First-principles data

Compound, Symmetry, Theory, Result
tetragonal Ba1 Ge2 Ni1 Ru1, "I-4m2, no. 119", r²SCAN, G 40.6 GPa; elastic modulus (E) 102 GPa; lateral contraction ratio ν 0.26; ρ 7.06 g cm⁻³; bulk modulus of elasticity 66.5 GPa; universal elastic anisotropy index 0.98
trigonal Ga2 Mg2 S4 Se1, "P-3m1, no. 164", r2SCAN+rVV10, G 26.6 GPa; elastic modulus (E) 66.9 GPa; lateral contraction ratio ν 0.26; ρ 3.54 g cm⁻³; bulk modulus of elasticity 42.4 GPa; universal elastic anisotropy index 1.1
SnW3(PO4)6, P1, r2SCAN+U, G 39.6 GPa; elastic modulus (E) 96.3 GPa; lateral contraction ratio ν 0.22; ρ 4.35 g cm⁻³; bulk modulus of elasticity 55.3 GPa; universal elastic anisotropy index 2.0
SrAuSbTe3, P21/m, r2SCAN+rVV10, G 17.5 GPa; elastic modulus (E) 45.4 GPa; lateral contraction ratio ν 0.30; ρ 7.03 g cm⁻³; bulk modulus of elasticity 36.4 GPa; universal elastic anisotropy index 1.5
C6H17NO2P2, P-1, r2SCAN+rVV10, G 6.9 GPa; elastic modulus (E) 17.8 GPa; lateral contraction ratio ν 0.29; ρ 1.42 g cm⁻³; bulk modulus of elasticity 13.9 GPa; universal elastic anisotropy index 1.6
rhombohedral Co1 Cu2 Ni2, "R-3m, no. 166", PBEsol, G 89 GPa; elastic modulus (E) 233 GPa
cubic double perovskite Sr2YIrO6, -, r²SCAN, G 61.1 GPa; elastic modulus (E) 162 GPa; lateral contraction ratio ν 0.33; ρ 6.57 g cm⁻³; bulk modulus of elasticity 155 GPa; universal elastic anisotropy index 2.1
cubic Ga1 Mg1 Ni1 Rh1, "F-43m, no. 216", r²SCAN, G 41.6 GPa; elastic modulus (E) 115 GPa; lateral contraction ratio ν 0.38; ρ 8.00 g cm⁻³; bulk modulus of elasticity 156 GPa; universal elastic anisotropy index 8.4
AmMoO4, C2/c, r2SCAN+U, G 60.6 GPa; elastic modulus (E) 158 GPa; lateral contraction ratio ν 0.30; ρ 8.61 g cm⁻³; bulk modulus of elasticity 128 GPa; universal elastic anisotropy index 0.19
monoclinic Nb2 P1 Rb1 S10, "Pc, no. 7", r²SCAN, G 8.5 GPa; elastic modulus (E) 21.6 GPa; lateral contraction ratio ν 0.27; ρ 2.96 g cm⁻³; bulk modulus of elasticity 11.7 GPa; universal elastic anisotropy index 5.5
tetragonal Mn1 Ta4 W1, "P4/mmm, no. 123", r²SCAN, G 85.7 GPa; elastic modulus (E) 229 GPa; lateral contraction ratio ν 0.34; ρ 16.3 g cm⁻³; bulk modulus of elasticity 233 GPa; universal elastic anisotropy index 0.18
rhombohedral Ir1 Pd2 Sc4 Zn1, "R-3m, no. 166", r²SCAN, G 46.3 GPa; elastic modulus (E) 123 GPa; lateral contraction ratio ν 0.33; ρ 7.62 g cm⁻³; bulk modulus of elasticity 119 GPa; universal elastic anisotropy index 0.05
rhombohedral N3 Sc4, "R-3m, no. 166", r²SCAN, G 88.3 GPa; elastic modulus (E) 220 GPa; lateral contraction ratio ν 0.24; ρ 3.94 g cm⁻³; bulk modulus of elasticity 142 GPa; universal elastic anisotropy index 1.1
tetragonal Fe1 Mn4 V3, "P4/mmm, no. 123", r²SCAN, G 72.6 GPa; elastic modulus (E) 173 GPa; lateral contraction ratio ν 0.19; ρ 6.81 g cm⁻³; bulk modulus of elasticity 90.3 GPa; universal elastic anisotropy index 0.28
orthorhombic In2 Ir1 O6, "Pnnm, no. 58", r²SCAN, G 44.7 GPa; elastic modulus (E) 119 GPa; lateral contraction ratio ν 0.33; ρ 7.21 g cm⁻³; bulk modulus of elasticity 104 GPa; universal elastic anisotropy index 1.4
triclinic Ni1 Se5 Zn4, "P1, no. 1", r²SCAN, G 25.4 GPa; elastic modulus (E) 67.4 GPa; lateral contraction ratio ν 0.32; ρ 5.32 g cm⁻³; bulk modulus of elasticity 64.0 GPa; universal elastic anisotropy index 1.0